{"formula": "Fr3VCl6·4H2O", "sg": "Immm, No. 71", "xc": "r²SCAN+U", "electric field gradient (EFG) V_zz at vanadium nuclei [×10²¹ V/m²]": -7.75, "vanadium electric field gradient (EFG) asymmetry parameter": 0.05, "magnitude of e²qQ/h at the V site [MHz]": 9.75, "highest V NQR frequency [MHz]": 2.09, "electric field gradient (EFG) V_zz at oxygen nuclei [×10²¹ V/m²]": -14.2, "oxygen electric field gradient (EFG) asymmetry parameter": 0.53}
{"formula": "lead selenide", "sg": "P63mc, No. 186", "xc": "r²SCAN+rVV10", "electric field gradient (EFG) V_zz at lead nuclei [×10²¹ V/m²]": -4.19, "lead electric field gradient (EFG) asymmetry parameter": 0.00, "electric field gradient (EFG) V_zz at selenium nuclei [×10²¹ V/m²]": 4.63, "selenium electric field gradient (EFG) asymmetry parameter": 0.00}
{"formula": "Cu2 Sc1 Zn5", "sg": "Immm, No. 71", "xc": "r2SCAN", "electric field gradient (EFG) V_zz at scandium nuclei [×10²¹ V/m²]": 3.25, "scandium electric field gradient (EFG) asymmetry parameter": 0.48, "magnitude of e²qQ/h at the Sc site [MHz]": 17.3, "highest Sc NQR frequency [MHz]": 3.62, "electric field gradient (EFG) V_zz at copper nuclei [×10²¹ V/m²]": 3.27, "copper electric field gradient (EFG) asymmetry parameter": 0.25}
{"formula": "Pd6Si2B", "sg": "P-62m", "xc": "r2SCAN", "electric field gradient (EFG) V_zz at silicon nuclei [×10²¹ V/m²]": 2.76, "silicon electric field gradient (EFG) asymmetry parameter": 0.00, "electric field gradient (EFG) V_zz at boron nuclei [×10²¹ V/m²]": -0.40, "boron electric field gradient (EFG) asymmetry parameter": 0.00, "magnitude of e²qQ/h at the B site [MHz]": 0.397, "highest B NQR frequency [MHz]": 0.198}
{"formula": "Ba2 O6 Pu1 Sb1", "sg": "C2/m, No. 12", "xc": "r²SCAN+U", "electric field gradient (EFG) V_zz at barium nuclei [×10²¹ V/m²]": -2.99, "barium electric field gradient (EFG) asymmetry parameter": 0.72, "magnitude of e²qQ/h at the Ba site [MHz]": 17.0, "highest Ba NQR frequency [MHz]": 9.23, "electric field gradient (EFG) V_zz at antimony nuclei [×10²¹ V/m²]": -1.39, "antimony electric field gradient (EFG) asymmetry parameter": 0.25}
{"formula": "Hf6RuSb2", "sg": "P-62m", "xc": "r2SCAN", "electric field gradient (EFG) V_zz at ruthenium nuclei [×10²¹ V/m²]": 18.1, "ruthenium electric field gradient (EFG) asymmetry parameter": 0.00, "magnitude of e²qQ/h at the Ru site [MHz]": 202, "highest Ru NQR frequency [MHz]": 60.5, "electric field gradient (EFG) V_zz at antimony nuclei [×10²¹ V/m²]": -2.72, "antimony electric field gradient (EFG) asymmetry parameter": 0.00}
{"formula": "SrSnS2F", "sg": "P4/nmm", "xc": "r2SCAN", "electric field gradient (EFG) V_zz at fluorine nuclei [×10²¹ V/m²]": 1.70, "fluorine electric field gradient (EFG) asymmetry parameter": 0.00}
{"formula": "La2Cu2Si", "sg": "Cmmm", "xc": "r2SCAN", "electric field gradient (EFG) V_zz at lanthanum nuclei [×10²¹ V/m²]": 16.2, "lanthanum electric field gradient (EFG) asymmetry parameter": 0.25, "magnitude of e²qQ/h at the La site [MHz]": 80.9, "highest La NQR frequency [MHz]": 17.2, "electric field gradient (EFG) V_zz at copper nuclei [×10²¹ V/m²]": 6.56, "copper electric field gradient (EFG) asymmetry parameter": 0.45}
{"formula": "cerium(IV) molybdate", "sg": "P-3m1, No. 164", "xc": "r²SCAN+rVV10", "electric field gradient (EFG) V_zz at cerium nuclei [×10²¹ V/m²]": 13.6, "cerium electric field gradient (EFG) asymmetry parameter": 0.00, "electric field gradient (EFG) V_zz at molybdenum nuclei [×10²¹ V/m²]": 5.00, "molybdenum electric field gradient (EFG) asymmetry parameter": 0.00, "magnitude of e²qQ/h at the Mo site [MHz]": 2.66, "highest Mo NQR frequency [MHz]": 0.797}
{"formula": "Al8 Cu4 Pr1", "sg": "I4/mmm, No. 139", "xc": "r2SCAN", "electric field gradient (EFG) V_zz at copper nuclei [×10²¹ V/m²]": -2.15, "copper electric field gradient (EFG) asymmetry parameter": 0.68, "magnitude of e²qQ/h at the Cu site [MHz]": 11.4, "highest Cu NQR frequency [MHz]": 6.14}
{"formula": "Cl1 Cr1 Lu1 O4", "sg": "C2/m, No. 12", "xc": "r2SCAN", "electric field gradient (EFG) V_zz at lutetium nuclei [×10²¹ V/m²]": -5.85, "lutetium electric field gradient (EFG) asymmetry parameter": 0.96, "magnitude of e²qQ/h at the Lu site [MHz]": 494, "highest Lu NQR frequency [MHz]": 95.3, "electric field gradient (EFG) V_zz at chromium nuclei [×10²¹ V/m²]": 3.44, "chromium electric field gradient (EFG) asymmetry parameter": 0.50}
{"formula": "Al1 Cs1 F6 K2", "sg": "P21/c, No. 14", "xc": "r2SCAN", "electric field gradient (EFG) V_zz at cesium nuclei [×10²¹ V/m²]": -12.6, "cesium electric field gradient (EFG) asymmetry parameter": 0.94, "magnitude of e²qQ/h at the Cs site [MHz]": 1.04, "highest Cs NQR frequency [MHz]": 0.202, "electric field gradient (EFG) V_zz at potassium nuclei [×10²¹ V/m²]": 2.17, "potassium electric field gradient (EFG) asymmetry parameter": 0.68}
{"formula": "Cl6 Cs2 Pd1 Zn1", "sg": "I4/mmm, No. 139", "xc": "r²SCAN+rVV10", "electric field gradient (EFG) V_zz at cesium nuclei [×10²¹ V/m²]": -0.49, "cesium electric field gradient (EFG) asymmetry parameter": 0.00, "magnitude of e²qQ/h at the Cs site [MHz]": 0.041, "highest Cs NQR frequency [MHz]": 0.009, "electric field gradient (EFG) V_zz at zinc nuclei [×10²¹ V/m²]": -13.5, "zinc electric field gradient (EFG) asymmetry parameter": 0.00}
{"formula": "Hf3 Ni2 Ru1", "sg": "P4/mmm, No. 123", "xc": "r2SCAN", "electric field gradient (EFG) V_zz at nickel nuclei [×10²¹ V/m²]": -0.40, "nickel electric field gradient (EFG) asymmetry parameter": 0.00, "magnitude of e²qQ/h at the Ni site [MHz]": 1.58, "highest Ni NQR frequency [MHz]": 0.788, "electric field gradient (EFG) V_zz at ruthenium nuclei [×10²¹ V/m²]": 1.34, "ruthenium electric field gradient (EFG) asymmetry parameter": 0.00}
{"formula": "orthorhombic perovskite neodymium scandate", "xc": "r2SCAN", "electric field gradient (EFG) V_zz at scandium nuclei [×10²¹ V/m²]": -0.82, "scandium electric field gradient (EFG) asymmetry parameter": 0.86, "magnitude of e²qQ/h at the Sc site [MHz]": 4.38, "highest Sc NQR frequency [MHz]": 0.864}
{"formula": "Ca1 P2 Sr2", "sg": "Ibam, No. 72", "xc": "r²SCAN+rVV10", "electric field gradient (EFG) V_zz at strontium nuclei [×10²¹ V/m²]": -7.14, "strontium electric field gradient (EFG) asymmetry parameter": 0.08, "magnitude of e²qQ/h at the Sr site [MHz]": 52.6, "highest Sr NQR frequency [MHz]": 8.77, "electric field gradient (EFG) V_zz at calcium nuclei [×10²¹ V/m²]": 2.23, "calcium electric field gradient (EFG) asymmetry parameter": 1}
{"formula": "Ca2 Ni4 P3 Si1", "sg": "P4mm, No. 99", "xc": "r2SCAN", "electric field gradient (EFG) V_zz at silicon nuclei [×10²¹ V/m²]": 2.67, "silicon electric field gradient (EFG) asymmetry parameter": 0.00}
{"formula": "Al3 Fe1 Hf3 Si2", "sg": "P-62m, No. 189", "xc": "r2SCAN", "electric field gradient (EFG) V_zz at hafnium nuclei [×10²¹ V/m²]": -7.88, "hafnium electric field gradient (EFG) asymmetry parameter": 0.63, "magnitude of e²qQ/h at the Hf site [MHz]": 642, "highest Hf NQR frequency [MHz]": 132, "electric field gradient (EFG) V_zz at iron nuclei [×10²¹ V/m²]": -0.50, "iron electric field gradient (EFG) asymmetry parameter": 0.00}
{"formula": "Mn2 Nb1 Ta1", "sg": "P4/mmm, No. 123", "xc": "r2SCAN", "electric field gradient (EFG) V_zz at tantalum nuclei [×10²¹ V/m²]": -1.80, "tantalum electric field gradient (EFG) asymmetry parameter": 0.00, "magnitude of e²qQ/h at the Ta site [MHz]": 138, "highest Ta NQR frequency [MHz]": 29.6, "electric field gradient (EFG) V_zz at niobium nuclei [×10²¹ V/m²]": 0.73, "niobium electric field gradient (EFG) asymmetry parameter": 0.00}
{"formula": "Pd8Bi2Te", "sg": "C2/m", "xc": "r2SCAN", "electric field gradient (EFG) V_zz at bismuth nuclei [×10²¹ V/m²]": -17.4, "bismuth electric field gradient (EFG) asymmetry parameter": 0.51, "magnitude of e²qQ/h at the Bi site [MHz]": 178, "highest Bi NQR frequency [MHz]": 29.0, "electric field gradient (EFG) V_zz at tellurium nuclei [×10²¹ V/m²]": -3.73, "tellurium electric field gradient (EFG) asymmetry parameter": 0.35}
{"formula": "Fr1 Pd2 Sb1", "sg": "Pmmn, No. 59", "xc": "r²SCAN+rVV10", "electric field gradient (EFG) V_zz at antimony nuclei [×10²¹ V/m²]": -4.60, "antimony electric field gradient (EFG) asymmetry parameter": 0.91, "magnitude of e²qQ/h at the Sb site [MHz]": 60.4, "highest Sb NQR frequency [MHz]": 16.2}
{"formula": "Cd1 Cl5 K2 Rb1", "sg": "Immm, No. 71", "xc": "r²SCAN+rVV10", "electric field gradient (EFG) V_zz at rubidium nuclei [×10²¹ V/m²]": 2.08, "rubidium electric field gradient (EFG) asymmetry parameter": 0.76, "magnitude of e²qQ/h at the Rb site [MHz]": 6.73, "highest Rb NQR frequency [MHz]": 3.67, "electric field gradient (EFG) V_zz at potassium nuclei [×10²¹ V/m²]": -1.38, "potassium electric field gradient (EFG) asymmetry parameter": 0.24}
{"formula": "Ca2 Fe1 Ir4 Si3", "sg": "P-4m2, No. 115", "xc": "r2SCAN", "electric field gradient (EFG) V_zz at calcium nuclei [×10²¹ V/m²]": 0.95, "calcium electric field gradient (EFG) asymmetry parameter": 0.70, "magnitude of e²qQ/h at the Ca site [MHz]": 0.937, "highest Ca NQR frequency [MHz]": 0.190, "electric field gradient (EFG) V_zz at iron nuclei [×10²¹ V/m²]": 1.73, "iron electric field gradient (EFG) asymmetry parameter": 0.00}
{"formula": "Ca3Pd3In", "sg": "Cmcm", "xc": "r2SCAN", "electric field gradient (EFG) V_zz at indium nuclei [×10²¹ V/m²]": 18.6, "indium electric field gradient (EFG) asymmetry parameter": 0.27, "magnitude of e²qQ/h at the In site [MHz]": 347, "highest In NQR frequency [MHz]": 57.4}